Simulation summary

With HSE06, we obtain for indium incorporated on the cadmium sublattice in CdZn4Te4S (space group Imm2, #44) a transition level above valence band (+1/0) of 1.67 eV, a transition level below conduction band (+1/0) of 0.34 eV, a transition level above valence band (0/-1) of 1.68 eV and a transition level below conduction band (0/-1) of 0.33 eV.

Calculations on N vacancy in Mg8B5N10I (space group Imma) (site 16j at 0.14 0.04 0.65) with DD-RSH-CAM (remark: further charges may be stable) yield a transition level above valence band (+1/0) of 4.59 eV, a transition level below conduction band (+1/0) of 0.77 eV, a transition level above valence band (0/-1) of 5.25 eV and a transition level below conduction band (0/-1) of 0.12 eV.

Calculations on Si on P's site in SrGe2P2 (space group P42mc) with r²SCAN with HSE06 band edges yield a transition level above valence band (0/-1) of 0.35 eV and a transition level below conduction band (0/-1) of 0.77 eV.

Calculations on fluorine incorporated on the tellurium sublattice in BaCuScTe2Se (space group Cmcm, #63) with DD-RSH-CAM yield a transition level above valence band (+1/0) of 1.21 eV and a transition level below conduction band (+1/0) of 0.02 eV.

Calculations on V vacancy in tetragonal scheelite BiVO4 (space group I41/a) with r²SCAN with HSE06 band edges yield a transition level above valence band (-1/-5) of 1.47 eV and a transition level below conduction band (-1/-5) of 1.81 eV.

With r²SCAN with HSE06 band edges, we obtain for lithium incorporated on the calcium sublattice in SrCa(CO3)2 (space group Pmc21, #26) (remark: further charges may be stable) a transition level above valence band (0/-1) of 1.84 eV and a transition level below conduction band (0/-1) of 4.95 eV.

With HSE06, we obtain for bromine incorporated on the selenium sublattice in β-tin monoselenide (remark: By its imaginary polar vibration the perfect crystal would distort at 0 K, and these numbers are for the undistorted form) a transition level above valence band (+1/0) of 0.48 eV and a transition level below conduction band (+1/0) of 0.00 eV.

With HSE06, we obtain for nitrogen incorporated on the oxygen sublattice in α-Bi2O2(SeO3) (crystallographic site 8d, x/a = 0.42, y/b = 0.15, z/c = 0.17) a transition level above valence band (+1/0) of 0.76 eV, a transition level below conduction band (+1/0) of 3.30 eV, a transition level above valence band (0/-1) of 1.08 eV and a transition level below conduction band (0/-1) of 2.98 eV.

With r²SCAN+rVV10 with HSE06 band edges, we obtain for antisite bismuth on the scandium sublattice in BiScS3 (space group P21/m, #11) (remark: further charges may be stable) a transition level above valence band (+1/0) of 0.02 eV and a transition level below conduction band (+1/0) of 1.80 eV.

With HSE06, we obtain for oxygen incorporated on the sulfur sublattice in niobium trisulfide (space group P21/c, #14) (4e Wyckoff site, (x, y, z) = (0.38, 0.16, 0.59)) a transition level above valence band (+1/0) of 0.27 eV, a transition level below conduction band (+1/0) of 0.83 eV, a transition level above valence band (0/-1) of 0.90 eV and a transition level below conduction band (0/-1) of 0.19 eV.

With DD-RSH-CAM, we obtain for strontium incorporated on the silver sublattice in Rb2Ag4S3 (space group C2/m, #12) (Wyckoff position 4i (0.48, 0, 0.87)) a transition level above valence band (+1/0) of 1.37 eV and a transition level below conduction band (+1/0) of 0.02 eV.

With r²SCAN with HSE06 band edges, we obtain for chlorine incorporated on the oxygen sublattice in Ga4TiO8 (space group C2/m, #12) (Wyckoff position 4i (0.44, 0, 0.08)) (remark: further charges may be stable) a transition level above valence band (+1/0) of 3.48 eV and a transition level below conduction band (+1/0) of 0.78 eV.

Calculations on N on O's site in CaTe3O8 (space group C2/c) (site 8f at 0.1 0.09 0.41) with r²SCAN with HSE06 band edges yield a transition level above valence band (+3/+2) of 0.69 eV, a transition level below conduction band (+3/+2) of 3.01 eV, a transition level above valence band (0/-1) of 1.30 eV and a transition level below conduction band (0/-1) of 2.39 eV.

Calculations on nitrogen incorporated on the oxygen sublattice in vanadium(V) oxide (space group C2/m, #12) (Wyckoff position 4i (0.32, 0, 1.0)) with r²SCAN+rVV10 with HSE06 band edges yield a transition level above valence band (+3/+2) of 1.71 eV and a transition level below conduction band (+3/+2) of 1.43 eV.

Calculations on the fluorine-gallium pair (F_O–Ga_Al) in theta-aluminum oxide with HSE06 yield a transition level above valence band (+1/-1) of 5.19 eV and a transition level below conduction band (+1/-1) of 1.38 eV.

Calculations on a magnesium interstitial in MgZn4O5 (space group P3m1, #156) with HSE06 (remark: further charges may be stable) yield a transition level above valence band (+2/+1) of 2.50 eV, a transition level below conduction band (+2/+1) of 0.22 eV, a transition level above valence band (+1/0) of 2.67 eV and a transition level below conduction band (+1/0) of 0.05 eV.

Calculations on antisite sulfur on the boron sublattice in CaB4S7 (space group Pmn21, #31) (4b position, fractional coordinates 0.12, 0.67, 0.37) with r²SCAN with HSE06 band edges (remark: further charges may be stable) yield a transition level above valence band (+3/+2) of 0.46 eV, a transition level below conduction band (+3/+2) of 3.32 eV, a transition level above valence band (+2/+1) of 0.68 eV, a transition level below conduction band (+2/+1) of 3.10 eV, a transition level above valence band (+1/0) of 1.34 eV and a transition level below conduction band (+1/0) of 2.44 eV.

Calculations on interstitial O in amorphous SiO2 (mean over sites) with HSE06 (remark: this method failed its lab check; a learned potential made the glass; HSE06 spreads holes too much in silica) yield a transition level above valence band (0/-2) of 4.37 eV and a transition level below conduction band (0/-2) of 3.12 eV.

Calculations on an oxygen vacancy in calcium magnesium metasilicate (space group C2/c, #15) (8f site, fractional coordinates 0.13, 0.1, 0.69) with DD-RSH-CAM (remark: further charges may be stable) yield a transition level above valence band (+2/0) of 5.45 eV and a transition level below conduction band (+2/0) of 3.60 eV.

With DD-RSH-CAM, we obtain for interstitial O in Mg2B2O5 (space group P-1) a transition level above valence band (+1/0) of 1.81 eV, a transition level below conduction band (+1/0) of 7.89 eV, a transition level above valence band (0/-2) of 4.16 eV and a transition level below conduction band (0/-2) of 5.55 eV.

With r²SCAN with HSE06 band edges, we obtain for interstitial O in Li5TlO4 (space group P42/nmc) a transition level above valence band (+1/0) of 1.22 eV, a transition level below conduction band (+1/0) of 2.08 eV, a transition level above valence band (0/-1) of 2.61 eV, a transition level below conduction band (0/-1) of 0.69 eV, a transition level above valence band (-1/-2) of 2.91 eV and a transition level below conduction band (-1/-2) of 0.39 eV.

With HSE06, we obtain for a tellurium vacancy in Sr3Te2S (space group I4/mmm, #139) (remark: further charges may be stable) a transition level above valence band (+2/+1) of 1.06 eV, a transition level below conduction band (+2/+1) of 1.45 eV, a transition level above valence band (+1/0) of 2.05 eV and a transition level below conduction band (+1/0) of 0.46 eV.

Calculations on the aluminum-indium pair (Al_Hf–In_Hf) in monoclinic hafnia with HSE06 (remark: the host may rearrange around Al_Hf–In_Hf(+1); a lower state of Al_Hf–In_Hf(+1) may be missing; the host may rearrange around Al_Hf–In_Hf(0)) yield a transition level above valence band (+1/0) of 0.38 eV and a transition level below conduction band (+1/0) of 5.31 eV.

With r²SCAN+rVV10 with HSE06 band edges, we obtain for carbon incorporated on the oxygen sublattice in tin monoxide (space group Pmn21, #31) a transition level above valence band (0/-1) of 0.67 eV, a transition level below conduction band (0/-1) of 1.41 eV, a transition level above valence band (-1/-2) of 1.42 eV and a transition level below conduction band (-1/-2) of 0.66 eV.